Calculated properties

formula; symmetry; system; method; remark; result
Sr2Mo0.25Ru0.75O4; I4/mmm, No. 139; randomly mixed alloy; r²SCAN+U; One of its two starts of the spins gave no result, and may have been far lower, so its energies are only upper limits; energy of formation -2.5 eV per atom
BaYZn4; P6/mmm, No. 191; -; r²SCAN; -; "wavelength (dip in reflectance) 430 nm; reflectance (dip in reflectance) 38 %"
RuAl(110) on Mo2C(101) (ζ-Fe2N structure); -; -; r²SCAN+rVV10; -; spacing 1.71 Å
WSi; P213, No. 198; -; HSE; -; volume 14 Å³ per atom
Mg2Ga2Tc2O9; P-3c1; -; r²SCAN; -; calculated least direct gap 1.96 eV
Au2ZrGe; P4/mmm; -; r²SCAN; metallic, and in good metals electrons carry most of the heat; "bulk over shear modulus 3.39; longitudinal sound speed 3.84 km/s; transverse sound speed 1.76 km/s; mean sound speed 1.99 km/s; Debye temperature 224 K; minimum lattice thermal conductivity 0.59 W/(m K)"
ZrSi2O6; C2/c, No. 15; holes; r²SCAN + SOC; -; "highest power factor over relaxation time (300 K) 14 ×10¹⁰ W/(m K² s); highest power factor over relaxation time (600 K) 22 ×10¹⁰ W/(m K² s); highest power factor over relaxation time (900 K) 23 ×10¹⁰ W/(m K² s)"
Ti4MnFe; P4/mmm, No. 123; -; r²SCAN + SOC; -; "orbital moments (spins along c, Mn) 0.000 μB; orbital moments (spins along a, Mn) 0.004 μB"
Sc4PS2; Cmcm, No. 63; -; r²SCAN; -; "interband ε2 (3 eV) 6.2; interband ε2 (5 eV) 6.1"
Nd2Sb; I4/mmm, No. 139; -; r²SCAN+rVV10; -; density 7.45 g/cm³
Mn3SiO4F2; Pnma, No. 62; (2 1 0)-oriented surface, Mn termination above F (out of OF), O (out of OF) and MnSiO2, from the bulk band edges; r²SCAN+U; -; surface ionization energy 5.1 eV
CdZn4SeTe4; R3m, No. 160; under biaxial strain of +2.4% in the (10-10) plane, other dimensions fixed; PET-MAD-S 1.6 (machine-learned potential); -; lowest optical phonon at the zone centre (negative if imaginary) 27.67 cm⁻¹
C10H6Cl2N2O2; P21/c; -; r²SCAN+rVV10; -; "electrons per atom (filled shells, N 2p) 3.6; band centre from the valence band top (filled shells, N 2p) -3.85 eV; electrons per atom (filled shells, Cl 3p) 5.1; band centre from the valence band top (filled shells, Cl 3p) -2.80 eV"
RbUSeS; R3m, No. 160; -; r²SCAN+rVV10; -; "states at the Fermi level per eV per atom of its element (U 6d) 0.091; states at the Fermi level per eV per atom of its element (U 5f) 0.25; states at the Fermi level per eV per atom of its element (Se 4p) 0.025; states at the Fermi level per eV per atom of its element (S 3p) 0.023"
Ti2RhIr5; Amm2, No. 38; -; r²SCAN; -; "reflectance (450 nm) 66 %; reflectance (550 nm) 61 %; reflectance (633 nm) 58 %; reflectance (650 nm) 58 %"
Pb3ZnS3Te; Pm; -; r²SCAN; -; mean electron mass 0.59 electron masses
Ti4NbNi4P4; I4/m; -; r²SCAN; -; "colour CIELAB (L*) 75; colour CIELAB (a*) 1; colour CIELAB (b*) -1; colour CIELAB (C*) 2"
bcc Cr(100)/hexagonal LiO(10-10) interface; -; -; r²SCAN+rVV10; -; "shortest distance across 1.70 Å; interface dipole 0.80 eV"
SmPtSn; P-62m, No. 189; -; r²SCAN; -; "plasma energy 2.7 eV; root mean square Fermi speed 0.46 ×10⁶ m/s; coupling weighted logarithmic mean phonon energy 10 meV; coupling weighted root mean square phonon energy 12 meV; lambda times mean square phonon energy 27 meV²; phonon energy below which half of lambda lies 10 meV"
In4Os3TcO14; R-3m, No. 166; u: 3.2, j: 0.39, double counting: following, bands: r2scan, kelvin: 600; r²SCAN+DMFT at 600 K with U = 3.2 eV and J = 0.39 eV; -; magnetic ions' share of the states at the poorer edge of the gap by DMFT, taken as 0 if there is no gap or a wide band sets it 0.00 %
Y3GaS6; Cmc21, No. 36; yttrium on the gallium site (Y_Ga); HSE; further charges may be stable; "transition level above valence band (0/-2) 2.68 eV; transition level below conduction band (0/-2) 0.42 eV"
In3TeSe3; R-3, No. 148; (10-14)-oriented surface, Se termination above In; r²SCAN+rVV10; -; surface energy 0.4 J/m²
Tl3B3Se10; P-1, No. 2; -; r²SCAN shifted to the HSE06 gap; -; "calculated onset above band gap 0.16 eV; onset of direct absorption at 10 per μm 2.54 eV; direct absorption at 589 nm 0.00 per μm; efficiency of an ideal solar cell 0.5 μm thick by direct absorption 15.9 %"
hexagonal NbSe2(0001)/tetragonal Pt2Si(101) interface; -; -; r²SCAN+rVV10; -; "work of separation 1.09 J/m²; shortest distance across 2.58 Å; contact potential 0.750 eV"
Ta4CoAl; P4/mcc, No. 124; -; r²SCAN; -; "shear modulus 107 GPa; Young's modulus 272 GPa; Poisson ratio 0.28; density 13.7 g/cm³; hydrostatic bulk modulus 202 GPa; universal anisotropy index 0.13"
ordered Cd0.5Zn0.5Se; P3m1, No. 156; -; HSE06 + SOC; -; undoped conductivity over relaxation time (900 K) 0.00016 ×10¹⁸ per Ω m s
film of TiS on 6H-SiC(000-1); -; -; r²SCAN; -; interface energy 1.28 J/m²
NbSe2Br2; C2/m, No. 12; 2D sheet, 1L; rVV10; -; cleavage energy 0.3 J/m²
Ag(C2H6N2S)(CN); P-1, No. 2; -; r²SCAN+rVV10; -; "hole mass (along a) 0.63 m_e; hole mass (at 14° from c) 11 m_e"
Au5Ga2Al2; P-1; -; r²SCAN; -; states at Fermi level with spin-orbit coupling 0.25 per eV per atom
Li3Sc2PuS6; C2/m; -; r²SCAN; -; mean electron mass 11.00 electron masses
CsLiNiF6; P312; -; r²SCAN; -; lowest optical phonon at the zone centre (negative if imaginary) 51.03 cm⁻¹